Simulation summary

| Compound | Symmetry | System | Method | Remark | Result |
|---|---|---|---|---|---|
| Sr3Si2As4 | C2/c, No. 15 | absolute temperature 600 K | r2SCAN+rVV10 | - | lattice heat conductivity 1.9 W/m·K; monoisotopic lattice thermal conductivity 1.9 W/m·K; κL at 100 nm grain size 1.5 W/m·K; phononic thermal diffusivity 1.2 mm²/s; isochoric heat capacity per unit volume 1.52 MJ/(m³ K); specific-heat-weighted anharmonic phonon linewidth in percent of frequency 2.4 |
| Li3FeN2 | Ibam | at 300 K | r²SCAN | - | lattice heat conductivity 13 W/m·K; monoisotopic lattice thermal conductivity 13 W/m·K; κL at 100 nm grain size 9.7 W/m·K; phononic thermal diffusivity 3.9 mm²/s; isochoric heat capacity per unit volume 3.26 MJ/(m³ K); specific-heat-weighted anharmonic phonon linewidth in percent of frequency 3.1 |
| GeAsTe | Pnna | at 300 K | r2SCAN+rVV10 | - | lattice heat conductivity 2.3 W/m·K; monoisotopic lattice thermal conductivity 2.3 W/m·K; κL at 100 nm grain size 1.5 W/m·K; phononic thermal diffusivity 1.7 mm²/s; isochoric heat capacity per unit volume 1.33 MJ/(m³ K); specific-heat-weighted anharmonic phonon linewidth in percent of frequency 0.85 |
| Ba3GaN3 | P63/m | at 600 K | r²SCAN | - | κL,a 1.1 W/m·K; lattice thermal conductivity along the b axis 1.1 W/m·K; LTC along the c-axis 1.7 W/m·K |
| Sc2O3 | R-3c | at 600 K | r²SCAN | - | lattice heat conductivity 7.3 W/m·K; monoisotopic lattice thermal conductivity 7.3 W/m·K; κL at 100 nm grain size 5.5 W/m·K; phononic thermal diffusivity 2.2 mm²/s; isochoric heat capacity per unit volume 3.30 MJ/(m³ K); specific-heat-weighted anharmonic phonon linewidth in percent of frequency 3.3 |
| FrCmCl4 | P-1, No. 2 | absolute temperature 300 K | r2SCAN+rVV10 | - | κL,a 0.50 W/m·K; lattice thermal conductivity along the b axis 0.68 W/m·K; LTC along the c-axis 0.56 W/m·K |
| Er2Cu(SO4)2(TeO3)2 | P-1, No. 2 | absolute temperature 600 K | r²SCAN | - | κL,a 1.5 W/m·K; lattice thermal conductivity along the b axis 1.1 W/m·K; LTC along the c-axis 1.1 W/m·K |
| dinickel boride | I4/mcm, No. 140 | absolute temperature 600 K | r²SCAN | metallic, and in good metals electrons carry most of the heat; by r2SCAN, their part is 90 W/(m K) at 300 K; the lattice part leaves out scattering by electrons, so may be too high | κL,a 6.4 W/m·K; lattice thermal conductivity along the b axis 6.4 W/m·K; LTC along the c-axis 6.8 W/m·K |
| CdAl4O7 | C2/c | at 600 K | r²SCAN | - | lattice heat conductivity 4.6 W/m·K; monoisotopic lattice thermal conductivity 4.6 W/m·K; κL at 100 nm grain size 3.6 W/m·K; phononic thermal diffusivity 1.5 mm²/s; isochoric heat capacity per unit volume 3.01 MJ/(m³ K); specific-heat-weighted anharmonic phonon linewidth in percent of frequency 2.6 |
| Li2ThP2 | P-3m1 | at 600 K | r²SCAN | - | lattice heat conductivity 3.4 W/m·K; monoisotopic lattice thermal conductivity 3.5 W/m·K; κL at 100 nm grain size 2.3 W/m·K; phononic thermal diffusivity 1.8 mm²/s; isochoric heat capacity per unit volume 1.93 MJ/(m³ K); specific-heat-weighted anharmonic phonon linewidth in percent of frequency 4.1 |
| RbNaTiO3 | C2/c, No. 15 | absolute temperature 600 K | r²SCAN | - | lattice heat conductivity 2.3 W/m·K; monoisotopic lattice thermal conductivity 2.3 W/m·K; κL at 100 nm grain size 2.2 W/m·K; phononic thermal diffusivity 0.90 mm²/s; isochoric heat capacity per unit volume 2.61 MJ/(m³ K); specific-heat-weighted anharmonic phonon linewidth in percent of frequency 6.2 |
| BaV(PO4)2 | C2/m, No. 12 | absolute temperature 600 K | r2SCAN+U | - | κL,a 1.5 W/m·K; lattice thermal conductivity along the b axis 2.1 W/m·K; LTC along the c-axis 1.1 W/m·K |